{"compound": "Co4TiAl3 intermetallic", "space_group": "No. 229", "method": "EAM (force field)", "cell volume V (16 atoms) [Å³]": 215.4, "volume per atom [Å³]": 13.46}